* GeMnTa (Pnma): DFT (r2SCAN) states at the Fermi level per eV per atom of its element (Ta 5d) 0.41, states at the Fermi level per eV per atom of its element (Mn 3d) 0.48, states at the Fermi level per eV per atom of its element (Ge 4s) 0.005, states at the Fermi level per eV per atom of its element (Ge 4p) 0.060
* Ca3Rh4Sn4 (I-43m): DFT (r2SCAN) states at the Fermi level per eV per atom of its element (Ca 3d) 0.28, states at the Fermi level per eV per atom of its element (Rh 4d) 0.40, states at the Fermi level per eV per atom of its element (Sn 5s) 0.045, states at the Fermi level per eV per atom of its element (Sn 5p) 0.35
* Sb2Sc3Te (P63/mmc): r²SCAN+rVV10 states at the Fermi level per eV per atom of its element (Sc 3d) 0.65, states at the Fermi level per eV per atom of its element (Sb 5s) 0.001, states at the Fermi level per eV per atom of its element (Sb 5p) 0.045, states at the Fermi level per eV per atom of its element (Te 5s) 0.003, states at the Fermi level per eV per atom of its element (Te 5p) 0.037
* full-Heusler GaNbRu2: DFT (r2SCAN) states at the Fermi level per eV per atom of its element (Ru 4d) 0.028, states at the Fermi level per eV per atom of its element (Nb 4d) 0.10, states at the Fermi level per eV per atom of its element (Ga 4s) 0.00, states at the Fermi level per eV per atom of its element (Ga 4p) 0.007
* Ac5Am (Cmmm): DFT (r2SCAN) states at the Fermi level per eV per atom of its element (Ac 6d) 0.93, states at the Fermi level per eV per atom of its element (Ac 5f) 0.12, states at the Fermi level per eV per atom of its element (Am 6d) 0.82, states at the Fermi level per eV per atom of its element (Am 5f) 0.31
* Ba2PtRh3Sn4 (P-4m2): DFT (r2SCAN) states at the Fermi level per eV per atom of its element (Ba 5d) 0.56, states at the Fermi level per eV per atom of its element (Rh 4d) 0.78, states at the Fermi level per eV per atom of its element (Pt 5d) 0.47, states at the Fermi level per eV per atom of its element (Sn 5s) 0.065, states at the Fermi level per eV per atom of its element (Sn 5p) 0.58
* Lu3Ir (Pnma): DFT (r2SCAN) states at the Fermi level per eV per atom of its element (Lu 5d) 0.66, states at the Fermi level per eV per atom of its element (Lu 4f) 0.002, states at the Fermi level per eV per atom of its element (Ir 5d) 0.20
* FeRu3 (Pmm2): DFT (r2SCAN) states at the Fermi level per eV per atom of its element (Fe 3d) 0.49, states at the Fermi level per eV per atom of its element (Ru 4d) 0.79
* CoRhSn4 (C2/c): DFT (r2SCAN) states at the Fermi level per eV per atom of its element (Co 3d) 0.50, states at the Fermi level per eV per atom of its element (Rh 4d) 0.19, states at the Fermi level per eV per atom of its element (Sn 5s) 0.034, states at the Fermi level per eV per atom of its element (Sn 5p) 0.21
* AlAu6Pd2 (C2/m): DFT (r2SCAN) states at the Fermi level per eV per atom of its element (Pd 4d) 0.27, states at the Fermi level per eV per atom of its element (Au 5d) 0.094, states at the Fermi level per eV per atom of its element (Al 3p) 0.38
* Pt2IrS6 (C2/m): r²SCAN+rVV10 states at the Fermi level per eV per atom of its element (Pt 5d) 0.14, states at the Fermi level per eV per atom of its element (Ir 5d) 1.00, states at the Fermi level per eV per atom of its element (S 3p) 0.44
* NiZn7 (Fm-3m): DFT (r2SCAN) states at the Fermi level per eV per atom of its element (Ni 3d) 0.30, states at the Fermi level per eV per atom of its element (Zn 3d) 0.005
* CaPd2Sn2 (C2/m): DFT (r2SCAN) states at the Fermi level per eV per atom of its element (Ca 3d) 0.23, states at the Fermi level per eV per atom of its element (Pd 4d) 0.17, states at the Fermi level per eV per atom of its element (Sn 5s) 0.054, states at the Fermi level per eV per atom of its element (Sn 5p) 0.37
* LaPd6Si4 (P-6m2): DFT (r2SCAN) states at the Fermi level per eV per atom of its element (La 5d) 0.71, states at the Fermi level per eV per atom of its element (La 4f) 0.063, states at the Fermi level per eV per atom of its element (Pd 4d) 0.25, states at the Fermi level per eV per atom of its element (Si 3p) 0.37
* CuPd2Pt8 (C2/m): DFT (r2SCAN) states at the Fermi level per eV per atom of its element (Pd 4d) 1.12, states at the Fermi level per eV per atom of its element (Pt 5d) 1.25, states at the Fermi level per eV per atom of its element (Cu 3d) 0.46
* Cr3NNi (P21/m): DFT (r2SCAN) states at the Fermi level per eV per atom of its element (Cr 3d) 0.59, states at the Fermi level per eV per atom of its element (Ni 3d) 0.62, states at the Fermi level per eV per atom of its element (N 2p) 0.14